bcc Na (111)/rhombohedral CdCl2 (0001) junction by r2SCAN+rVV10 -> shortest distance across 2.75 Å, interface dipole -1.22 eV
TiSi2 (001) [Fddd]/rhombohedral Bi2Se3 (0001) junction by r2SCAN+rVV10 -> shortest distance across 2.68 Å, interface dipole -1.01 eV
I41/amd WB(001) on Immm CsS(011) by r2SCAN+rVV10 -> shortest distance across 3.56 Å, interface dipole 1.89 eV
cubic RhSi (100)/monoclinic ZrO2 (11-1) junction by r2SCAN+rVV10 -> shortest distance across 1.68 Å, interface dipole 0.681 eV
TaN (11-20) [P-62m]/cubic ScNiBi (100) junction by r2SCAN+rVV10 -> shortest distance across 1.86 Å
rhombohedral Ni3Se2 (10-11)/cubic BaZrO3 (100) junction by r2SCAN+rVV10 -> shortest distance across 2.08 Å, interface dipole 2.84 eV
rhombohedral Y2C (0001)/rhombohedral Bi2Te3 (0001) junction by r2SCAN+rVV10 -> shortest distance across 2.91 Å
CrB-type TaB (001)/cubic SrTe (100) junction, fit 2 by r2SCAN+rVV10 -> shortest distance across 2.93 Å, interface dipole 0.942 eV
P-3m1 Ni2In3(10-10) on P63mc AlN(10-10) by r2SCAN+rVV10 -> shortest distance across 1.97 Å, interface dipole 0.0200 eV
I-42d CuInTe2(001) on P-4m2 InGaSb2(001) [zincblende (100)], fit 3 by r2SCAN+rVV10 -> shortest distance across 2.53 Å
cubic ZnSe (100)/tetragonal InGaAs2 (001) [zincblende (100)] junction, fit 3 by r2SCAN+rVV10 -> shortest distance across 2.41 Å
cubic CoSi (100)/cubic PbS (100) junction by r2SCAN+rVV10 -> shortest distance across 2.30 Å